crystal  symmetry  method  remark  result  measured
TbAl2  Fd-3m  DFT (r2SCAN)  -  energy above hull 0.0 meV/atom; states at Fermi level 0.73 per eV per atom; unenhanced Sommerfeld coefficient 5.16 mJ/(mol K²); density 5.84 g/cm³  density 5.807 g/cm³ (X-ray density)
C2CaO6Rb  C2/c  DFT (r2SCAN)  -  energy above hull 62 meV/atom; cohesive energy 5.46 eV/atom; states at Fermi level 0.33 per eV per atom; unenhanced Sommerfeld coefficient 7.7 mJ/(mol K²); density 2.83 g/cm³  -
NiS4W  P2/c  PBEsol+DMFT  -  electronic heat capacity coefficient γ 9.888 mJ/(mol K²)  -
glassy Hf-Y-Ta-La-O (cation ratio Hf:Y:Ta:La = 40:28:27:5)  -  r2SCAN+rVV10  a learned potential made the glass  vibrational entropy at 300 K 2.51 k_B per atom; zero-point energy 66.2 meV/atom  -